Computed values

Task: estimate the r2SCAN result for magnesium indium selenide (space group No. 121).
Answer: lowest zone-centre optic mode frequency (negative when imaginary) 65.25 1/cm, ε_∞ (isotropic average) 5.949 and long-wavelength index of refraction (isotropic average) 2.439

Q: What does evGW0@r²SCAN give for HgZn3S4 (space group No. 156) (ε_biax = +2% in the (0001) plane)?
A: The calculated energy gap is 2.06 eV.

Task: estimate the r2SCAN result for La8CuSi2 (space group No. 12).
Answer: bare plasma frequency ω_pl 2.12 eV, square root of the mean-square Fermi velocity 2.30 ×10⁵ m/s, interconnect figure of merit ρλ 27.3 ×10⁻¹⁶ Ω m², lowest free-carrier plasma energy 1.63 eV, maximum plasma energy ħω_p 2.53 eV and ρ × λ (best axis) 19.7 ×10⁻¹⁶ Ω m²

Task: estimate the MS2 result for Mg2Cd2SeTe3 (space group Amm2).
Answer: calculated smallest valence-to-conduction band gap at the same k-point 1.568 eV

Task: estimate the r²SCAN + spin-orbit coupling result for YPaN2Se (space group No. 107).
Answer: magnitude of the valence-band spin splitting 0.00 meV, valence-band linear Rashba/Dresselhaus spin-splitting coefficient 0.10 eV Å, conduction band spin-splitting energy 18 meV and SOC-induced spin-splitting parameter α (conduction band) 0.29 eV Å

Q: What does r2SCAN give for MgLaGa2 (space group No. 123) (remark: doubtful)?
A: The lowest zone-centre optic mode frequency (negative when imaginary) is 34.42 1/cm.

Q: What does r²SCAN+rVV10 give for Rb2SnCl2F2 (space group No. 62)?
A: The calculated energy gap is 4.45 eV.

Task: estimate the HSE06 result for MgHfWO6 (space group No. 102).
Answer: calculated smallest valence-to-conduction band separation at the same k-point 3.97 eV, calculated SOC-corrected band gap 3.92 eV and calculated direct gap E_g,dir with spin-orbit coupling included 3.92 eV

Q: What does r2SCAN give for the a-Al2O3–ScZn interface (remark: a learned potential made the glass)?
A: The vacuum work function of the electrode cleaved from the insulator is 3.140 eV and the unrelaxed W_ad is 3.349 J/m2.

Q: What does r²SCAN+U give for TiTa2O6 (space group No. 12)?
A: The net magnetic moment μ is 0.00 Bohr magnetons per atom.

Task: estimate the r2SCAN result for HfSiSe (space group P4/nmm).
Answer: DOS at E_F with SOC 0.17 per eV per atom

Task: estimate the HSE06 result for F-43m AlAs(110) on I-42d AgInS2(110) (remark: not checked against measurements).
Answer: valence-band offset (film minus the substrate) 0.56 eV and conduction-band offset (film minus the substrate) 1.08 eV

Q: What does HSE06 give for Tl3TeF (space group No. 221)?
A: The calculated smallest valence-to-conduction band separation at the same k-point is 1.07 eV, the calculated SOC-corrected band gap is 0.18 eV and the calculated direct gap E_g,dir with spin-orbit coupling included is 0.80 eV.

Task: estimate the PBEsol result for Bi4As3Se (space group Pm).
Answer: volume per atom 27.0 A^3/atom

Task: estimate the PBEsol result for Y3AsO6 (space group No. 148).
Answer: isotropic shear modulus μ (Hill approximation) 58.29 GPa, E_VRH 154.6 GPa, c11 242.4 GPa, c12 96.54 GPa and c13 116.8 GPa

Q: What does HSE06 give for a Sr–Sr defect pair (Sr_Hf–Sr_Hf) in hafnium zirconate (space group No. 7) (modeled as an ordered alloy) (remark: the host may rearrange around Sr_Hf–Sr_Hf(0))?
A: The complex binding energy (energy released on pairing) for neutral defects is 0.72 eV.